Computed values

ZrGe2S2Se4 in C2 by rVV10 -> volume of the unit cell 430.2 Å³, number of formula units Z 2
TlCuSe2 in I-42d by LAK -> volume of the unit cell 437.4 Å³, number of atoms in the cell 16
Co2NiAl in P4/mmm by PET-OMat-S (machine-learned potential) -> volume of the unit cell 45.51 Å³, number of formula units Z 1, volume per atom 11.38 Å³
Ta3AsP6O24 in R3 by r2SCAN meta-GGA -> volume of the unit cell (hexagonal axes) 1449 Å³, number of atoms in the cell 102
Ba2HFI2 in P-4m2 by DFT (PBEsol) -> volume of the unit cell (Z = 1) 165.1 Å³
MgHfPb2O6 in F-43m by DFT (PBEsol) -> volume of the unit cell 566.3 Å³, number of atoms in the cell 40, volume per atom 14.16 Å³
CaZn3As3 in P63/mmc by r2SCAN meta-GGA -> volume of the unit cell (Z = 2) 302.3 Å³
Nb3B4 in Immm by r2SCAN meta-GGA -> volume of the unit cell 146.4 Å³, number of formula units Z 2
m-hafnia by PET-OMat-S (machine-learned potential) -> volume of the unit cell (Z = 4) 140.1 Å³
Mn2Cr6Co in Immm by MEAM (force field) (remark: doubtful: it relaxed to a cell whose proportions differ from the given one's by over 8%) -> volume of the unit cell 215.5 Å³, number of formula units Z 2
CrB-type PrNi by r2SCAN meta-GGA -> volume of the unit cell (8 atoms) 178.2 Å³, volume per atom 22.27 Å³
nickel orthosilicate spinel by r²SCANh -> volume of the unit cell (56 atoms) 516.9 Å³
WTaS4 in P-6m2 by DFT-LDA -> volume of the unit cell (Z = 1) 106.0 Å³, volume per atom 17.67 Å³
Mn2Ir5ZnP2 in Pbam by DFT (PBE) -> volume of the unit cell 289.2 Å³, number of atoms in the cell 20, volume per atom 14.46 Å³
Rb2HOCl in P21/m by DFT (PBEsol) -> volume of the unit cell 235.3 Å³, number of atoms in the cell 10, volume per atom 23.53 Å³
GeSi3 in Fmm2 by SCAN -> volume of the unit cell 348.7 Å³, number of formula units Z 4